Computed values

compound, space group, theory, cell volume V [Å³], number of formula units Z
Ba2CdAs2, Cmc21, MACE-MPA-0 (machine-learned potential), 669.3, 4